| crystal | space group | theory | remark | result |
|---|---|---|---|---|
| NiPt<sub>3</sub> intermetallic | Cmmm, #65 | r²SCAN | - | net magnetic moment 1.6 μB/formula unit |
| tetragonal CsZn2Sb2 | I4/mmm, No. 139 | r²SCAN | - | magnetic moment 0.00 μB/formula unit |
| lithium metaplumbate | C2/m, #12 | r²SCAN | - | magnetic moment 0.00 μB per formula unit |
| gallium aluminum arsenide GaAl<sub>35</sub>As<sub>36</sub> | P-3m1, #164 | r²SCAN | - | magnetic moment 0.00 μB/formula unit |
| CaNi<sub>2</sub>Al<sub>3</sub> intermetallic | P6/mmm, #191 | PBE | - | magnetic moment 0.00 μB per formula unit |
| Ta<sub>2</sub>WGeC | Cmcm, #63 | PBE | - | net magnetic moment 0.00 μB per formula unit |
| strontium lanthanum copper telluride SrLaCuTe<sub>3</sub> | Pnma, #62 | r²SCAN | - | magnetic moment 0.00 μB/formula unit |
| Tl<sub>2</sub>HgGeS<sub>4</sub> | I-42m, #121 | r²SCAN | - | magnetic moment per formula unit 0.00 μB |
| cesium lithium chromium bromide Cs<sub>3</sub>LiCr<sub>2</sub>Br<sub>9</sub> | P-3m1, #164 | r2SCAN+U+rVV10 | - | total magnetic moment per formula unit 7.00 μB |
| GdScO3 | Pnma | B3LYP | in its own antiferromagnetic order | total spin moment 0.00 μB/formula unit |
| cesium yttrium bromide CsYBr<sub>3</sub> | P6<sub>3</sub>/mmc, #194 | r2SCAN+rVV10 | - | net moment 0.00 μB/formula unit |
| diboron trisulfide | Ama2, #40 | optB86b-vdW | - | net moment 0.00 μB per formula unit |
| MgAgAs-type HoAuSn | - | r²SCAN | other calculations of this phase find no net moment | total magnetic moment 3.70 μB/formula unit |
| FePd6Ni2 | Fmmm | PBEsol | - | total magnetic moment 6.54 μB per formula unit |
| copper platinum ruthenium oxide Cu<sub>2</sub>PtRuO<sub>5</sub> | P-1, #2 | r²SCAN | the magnetic order is undecided | magnetic moment 0.49 μB/formula unit |
| RhNiPd<sub>4</sub> intermetallic | Amm2, #38 | PBEsol | another spin order may be lower | net moment 3.03 μB/formula unit |
| LuCr2AlO6 | R3 | r2SCAN+rVV10 | another spin order may be lower | net magnetic moment per formula unit 6.0 μB |
| Y<sub>3</sub>Fe<sub>4</sub>B<sub>4</sub>H<sub>2</sub> | I4/mmm, #139 | r²SCAN | - | magnetic moment 0.00 μB per formula unit |
| Mn<sub>2</sub>CoIn intermetallic | F-43m, #216 | r2SCAN+rVV10 | not the ground state | magnetic moment per formula unit 8.27 μB |
| triniobium octabromide | R-3m, #166 | revPBE+D3 | - | net moment 0.00 μB per formula unit |
| scandium carbide Sc<sub>3</sub>C<sub>2</sub> | C2/m, #12 | r²SCAN | the magnetic order is undecided | net magnetic moment 0.96 μB/formula unit |
| Fe3Pt2Ni3 | P-4m2 | PBEsol | another spin order may be lower | net magnetic moment 11.3 μB/formula unit |
| strontium manganese osmium oxide Sr<sub>2</sub>MnOsO<sub>6</sub> | I4/m, #87 | PBE+U | other calculations of this phase find no net moment | net moment 3.0 μB per formula unit |
| lithium silver fluoride LiAgF<sub>6</sub> | R-3, #148 | r2SCAN+rVV10 | - | net moment per formula unit 0.00 μB |